DFT results

CaZn2O3 [Imm2]; r2SCAN+rVV10; total magnetic moment per atom: 0.00 μ_B/atom
trigonal AgBr9Cs3Mg2 [P-3m1]; r2SCAN+rVV10; total magnetic moment per atom: 0.07 μ_B/atom
orthorhombic IrNi14Zn [Amm2]; DFT (r2SCAN); total magnetic moment per atom: 0.63 μ_B/atom
monoclinic Mn2SeTe2 [C2/m]; HSE06+D3 (remark: the magnetic order is undecided); total magnetic moment per atom: 0.06 μ_B/atom
tetragonal F6Hg2Sb [I4/mmm]; r2SCAN+rVV10 (remark: the magnetic order is undecided); total magnetic moment per atom: 0.11 μ_B/atom
tetragonal CoPd2Ti [P4/mmm]; DFT-PBEsol; total magnetic moment per atom: 0.20 μ_B/atom
L12 MnPt3 [Pm-3m]; DFT (r2SCAN); total magnetic moment per atom: 1.14 μ_B/atom; vs experiment: saturation moment per atom 1.03 μB (Cu3Au type, 77 K)
orthorhombic AsMoNi [Pnma]; DFT (r2SCAN); total magnetic moment per atom: 0.28 μ_B/atom
orthorhombic In2O5V [Cmcm], (001) slab, t_film = 15.4 Å; DFT-PBEsol; total magnetic moment per atom: 0.12 μ_B/atom
orthorhombic AuNaSb2 [Pna21]; hybrid DFT (HSE06); total magnetic moment per atom: 0.00 μ_B/atom
orthorhombic LiO3 [Cmcm]; r2SCAN+rVV10; total magnetic moment per atom: 0.00 μ_B/atom
monoclinic F8In2Mn [C2/m]; r2SCAN+U; total magnetic moment per atom: 0.00 μ_B/atom
Mn4Ta2O9 [P-3c1]; r2SCAN+U; total magnetic moment per atom: 0.00 μ_B/atom
rhombohedral Ca2CuO6Ru [R3]; DFT (r2SCAN) (remark: doubtful); total magnetic moment per atom: 0.10 μ_B/atom
cubic AgPd3Se [Pa-3]; DFT (r2SCAN); total magnetic moment per atom: 0.00 μ_B/atom
tetragonal PdTi3Zn2 [P4mm]; DFT (r2SCAN); total magnetic moment per atom: 0.04 μ_B/atom
Ca2FeIr4Ge3 [P-4m2]; LAK; total magnetic moment per atom: 0.39 μ_B/atom
monoclinic MnS3V [P21/m]; DFT (r2SCAN); total magnetic moment per atom: 0.00 μ_B/atom
orthorhombic CoCu2GaSe4 [Fmm2], ++− spin pattern; DFT (r2SCAN); total magnetic moment per atom: 0.09 μ_B/atom
CsEuZnS3 [Cmcm]; r2SCAN+rVV10; total magnetic moment per atom: 1.00 μ_B/atom
hexagonal FeSbSc [P63mc], magnetic ordering: ferromagnetic; DFT-PBEsol; total magnetic moment per atom: 0.47 μ_B/atom
cubic Au6Ba12Zn [Im-3]; DFT (r2SCAN); total magnetic moment per atom: 0.11 μ_B/atom
cubic AgIn31P32 [P-43m]; r2SCAN+rVV10; total magnetic moment per atom: 0.00 μ_B/atom
orthorhombic Pt2SiTi [Cmcm]; DFT (r2SCAN); total magnetic moment per atom: 0.00 μ_B/atom